Computed values

r²SCAN+rVV10 predicts that BiCuTi [Pmma] has an energy above hull of 83 meV/atom, a cohesive energy of 3.96 eV/atom, a states at Fermi level of 0.53 per eV per atom, an unenhanced Sommerfeld coefficient of 3.75 mJ/(mol K²), a density of 8.57 g/cm³ and a formation energy with spin-orbit coupling of -0.076 eV/atom.
harmonic phonons in HSE06 (as a correction to r²SCAN's) predicts that ZnMg3O4 [Pm-3m] has a vibrational entropy at 298 K by HSE06 of 127.2 J/(mol K), a harmonic heat capacity at 298 K by HSE06 of 152.8 J/(mol K), a ratio of the lowest phonon gap's upper edge to its lower (1 if there is no gap) by HSE06 of 1, a highest phonon at Γ without the LO shift by HSE06 of 538 cm⁻¹, a most imaginary phonon (negative, or 0 if there is none) by HSE06 of 0 cm⁻¹ and a lowest optical phonon at Γ (negative if imaginary) by HSE06 of 190 cm⁻¹.
r2SCAN predicts that AuPd3La2Sb4 [P-4m2] has an energy above hull of 36 meV/atom, a cohesive energy of 4.25 eV/atom, a states at Fermi level of 0.32 per eV per atom, an unenhanced Sommerfeld coefficient of 7.6 mJ/(mol K²), a density of 9.08 g/cm³ and a formation energy with spin-orbit coupling of -0.876 eV/atom.
r2SCAN gives ZnSc2S [Cmcm] an energy above hull of 21 meV/atom, a cohesive energy of 4.36 eV/atom, a states at Fermi level of 0.58 per eV per atom, an unenhanced Sommerfeld coefficient of 5.52 mJ/(mol K²) and a density of 4.21 g/cm³.
PBEsol+DMFT predicts that Sn2Co [I4/mcm] has an electronic heat capacity coefficient γ of 4.728 mJ/(mol K²).
r²SCAN+U gives ScMn2O6 [P-31m] an energy above hull of 82 meV/atom, a states at Fermi level of 0.80 per eV per atom, an unenhanced Sommerfeld coefficient of 16.92 mJ/(mol K²) and a density of 4.51 g/cm³.
r2SCAN predicts that Zn4ZrSc3 [P4/mmm] has an energy above hull of 5 meV/atom, a cohesive energy of 3.34 eV/atom, a states at Fermi level of 0.71 per eV per atom, an unenhanced Sommerfeld coefficient of 13.36 mJ/(mol K²) and a density of 5.49 g/cm³.
PBEsol+DMFT gives Co2CuAl4 [C2/m] an electronic heat capacity coefficient γ of 19.355 mJ/(mol K²).